Simulation summary

crystal  space group  functional  remark  result
Heusler InPd₂Mn  -  rVV10  -  unit cell volume 267.9 Å³; number of formula units Z 4
In₄PAs₂Sb  Pm, monoclinic  DFT (PBE)  -  unit cell volume 243.7 Å³; number of formula units Z 1
SnCu₃CoP₁₀  R3m, rhombohedral  DFT (PBE)  -  unit cell volume (hexagonal axes) 808.6 Å³; number of atoms in the cell 45
ScIn2P2As  P-6m2  DFT-LDA  -  unit cell volume 157.9 Å³; number of formula units Z 1; volume per atom 26.31 Å³
Y₂SbTeCl  R3m, rhombohedral  r2SCAN+rVV10  -  unit cell volume (hexagonal axes) 462.6 Å³; number of atoms in the cell 15; volume per atom 30.84 Å³
ZnGaSiAs3  Cm  r2SCAN+rVV10  -  unit cell volume 260.4 Å³; number of atoms in the cell 12
ZnNaP  R3m, rhombohedral  r2SCAN+rVV10  -  unit cell volume (hexagonal axes) 195.4 Å³; number of formula units Z 3
CaSF  C2/m, monoclinic  DFT (PBEsol)  doubtful: it relaxed to a cell whose proportions differ from the given one's by over 8%  unit cell volume 207.1 Å³; number of atoms in the cell 12; volume per atom 17.26 Å³
Al5GaAs2Sb4  C2  PET-OMat-S (machine-learned potential)  -  unit cell volume (Z = 2) 670.0 Å³; volume per atom 27.92 Å³
BiSbSe₂Te  R3m, rhombohedral  r2SCAN+D3(BJ)  -  unit cell volume (hexagonal axes, Z = 3) 446.7 Å³; volume per atom 29.78 Å³
GaZn₄Pt₂Si  P-6m2, hexagonal  r2SCAN meta-GGA  -  unit cell volume (Z = 1) 122.7 Å³; volume per atom 15.34 Å³
MnMgO₃  Pm-3m, cubic  CHGNet 0.3.0 (machine-learned potential)  -  unit cell volume (5 atoms) 51.98 Å³